- amorphous As32Sb15Te29.7S23.3: r2SCAN+D3 (remark: a learned potential made the glass) calculated band gap (tail states excluded) 1.334 eV
- As49Se51 glass (at.%): r2SCAN+D3 (remark: a learned potential made the glass) calculated band gap (tail states excluded) 1.591 eV